Zn2TiO4 (P4322), Li on Zn's site, site 4a at 0 0.24 0, in the growth that favours it most / r2SCAN with HSE06 band edges (remark: further charges may be stable) / formation energy with Fermi level in mid gap 0.08 eV
PtSbS4 (C2/m) / r2SCAN+rVV10 / interband ε2 (3 eV) 17 / interband ε2 (5 eV) 9.7
Ti3VMo2Ru2N4 (C2) / LDA (remark: doubtful: it includes the strain energy of another functional's geometry) / energy of mixing from Ti2MoRuN2 and V2MoRuN2 in the Imm2 structure 4.715 meV/atom
Tb2Pt7In16 (Cmmm, No. 65) / r2SCAN / mean Bader basin volume (Tb) 18.1 Å³ / mean Bader basin volume (Pt) 25.1 Å³ / mean Bader basin volume (In) 20.7 Å³
BaAlGeF (P4/nmm, No. 129) / r2SCAN / rms displacement along one axis at 298 K (Ba) 0.097 Å / rms displacement along one axis at 298 K (Al) 0.095 Å / rms displacement along one axis at 298 K (Ge) 0.092 Å / rms displacement along one axis at 298 K (F) 0.110 Å
Ti2Nb4N3 (Cm, No. 8), W atom occupying a Nb lattice site (W_{Nb}) (site 3 of 3), 1 out of 12 / HSE06 / substitution energy 1.06 eV
In2Ti3S8 (C2/m, No. 12) / r2SCAN / elastic constant (C46) -11.7 GPa
LiBH4 (Pnma, No. 62) / r2SCAN / elastic constant (C44) 1.2 GPa / elastic constant (C55) 10.4 GPa / elastic constant (C66) 6.4 GPa
BaNiGe (Cmce), (001) surface, 11.6 Å film / r2SCAN / mean distance to the nearest neighbour 2.585 Å / distance between the film's outermost nuclei 10.27 Å / shortest distance between two atoms 2.196 Å
low quartz (SiO2), Mg–vacancy complex (Mg_{Si}–Vac_{O}) / HSE06 (remark: the host may rearrange around Mg_Si–v_O(+2); a lower state of Mg_Si–v_O(+2) may be missing; Mg_Si–v_O(+2) may not be converged; the host may rearrange around Mg_Si(0)) / binding energy (positive if they attract) (Mg_Si(0) + v_O(+2) → Mg_Si–v_O(+2)) 2.86 eV
Rb3Mn2I2Cl5 (I4/mmm, No. 139) / r2SCAN+U+rVV10 / electrons per atom (filled shells, Rb 4p) 6.0 / band centre from the valence band top (filled shells, Rb 4p) -9.35 eV / electrons per atom (filled shells, Mn 3d) 5.2 / band centre from the valence band top (filled shells, Mn 3d) -3.01 eV / electrons per atom (filled shells, I 5p) 5.7 / band centre from the valence band top (filled shells, I 5p) -0.65 eV
Co3F10 (P1, No. 1) / r2SCAN+U (remark: the magnetic order is undecided) / net magnetic moment 0.08 μB/atom
ZnTe (P6422), +2.4% biaxial strain in the (11-20) plane / bond-order (force field) (remark: doubtful: it relaxed to a cell whose proportions differ from the given one's by over 8%) / energy relative to the unstrained cell 8.850 meV/atom / mean in-plane stress, positive in tension 2.354 GPa
MnSnF6 (R-3), (0001) surface, ending in half a plane of Mn over 3 F, from the bulk band edges / HSE06 / surface ionization energy 9.13 eV
Mn2IrSi (I-4m2, No. 119) / r2SCAN / reflectance (450 nm) 52 % / reflectance (550 nm) 53 % / reflectance (633 nm) 51 % / reflectance (650 nm) 51 %
Cd2ZnTe2Se (Cmc21, No. 36), As atom occupying a Cd lattice site (As_{Cd}) / the study of a defect in HSE06 (with r2SCAN's lattice and size correction) / defect's donor level by HSE06, below the conduction-band bottom 0.34 eV / defect's acceptor level by HSE06, above the valence-band top 1.42 eV / defect's deepest level by HSE06, from the nearer band edge 0.34 eV
Zr2PN (P63/mmc) / r2SCAN / reflectance (450 nm) 51 % / reflectance (550 nm) 50 % / reflectance (633 nm) 55 % / reflectance (650 nm) 55 %
V5Mn6Al (Immm, No. 71) / r2SCAN / states at the Fermi level 0.45 per eV per atom
SrZnV2O7 (P21/c, No. 14) / r2SCAN / rms displacement at 298 K (Sr, a) 0.091 Å / rms displacement at 298 K (Sr, b) 0.078 Å / rms displacement at 298 K (Sr, c) 0.093 Å / rms displacement at 298 K (Zn, a) 0.095 Å / rms displacement at 298 K (Zn, b) 0.095 Å / rms displacement at 298 K (Zn, c) 0.080 Å
Pd6AuCu (P4/mmm) / EAM (force field) / volume 14.7 Å³/atom
ordered Rb0.5Na0.5PuCl4 (P2/m, No. 10) / r2SCAN+rVV10 shifted to the HSE06 gap / refractive index at 589 nm (at 36° from a) 1.62 / refractive index at 589 nm (along b) 1.69 / refractive index at 589 nm (at 40° from c) 1.70
1L antimonene in contact with Td-WTe2 / r2SCAN+rVV10 with HSE06 band edges (remark: this method failed a lab check: a barrier's change between two contacts, against spectra) / electron barrier 1.32 eV / hole barrier 0.152 eV
P6322 Ni3N(10-11) on P63mc InN(10-10) / r2SCAN+rVV10 (remark: this method failed a lab check: work of separation) / work of separation 2.90 J/m²
Ti2BiS (R-3m, No. 166) / r2SCAN / plasma frequency 3.54 eV / rms Fermi velocity 3.37 ×10⁵ m/s / resistivity times mean free path 14.5 ×10⁻¹⁶ Ω m² / lowest plasma frequency 2.70 eV / highest plasma frequency 3.89 eV / resistivity times mean free path along best axis 12.4 ×10⁻¹⁶ Ω m²